At the r2SCAN with the gap of HSE06, with independent particles level, CaMgSi2O6 diopside shows a highest principal refractive index n_max (λ → ∞) of 1.68 and a single-oscillator energy E0 of 13.5 eV.